First-principles data

In3GaP2Sb2 (C2/m) by PET-OMat-S (machine-learned potential) → unit cell volume 381.1 Å³, number of formula units Z 2, volume per atom 23.82 Å³
calcium hafnium tin nitride (Ca3HfSn2N6) (P-3m1) by r2SCAN+rVV10 → conventional cell volume 155.2 Å³, number of atoms in the cell 12, volume per atom 12.93 Å³
CdSb2S4 (C2/m) by r2SCAN+rVV10 → cell volume V (14 atoms) 376.9 Å³, volume per atom 26.92 Å³
U-Co-Al compound U2Co3Al (P6_3/mmc) by SevenNet-0 (machine-learned potential) → cell volume 174.2 Å³, number of atoms in the cell 12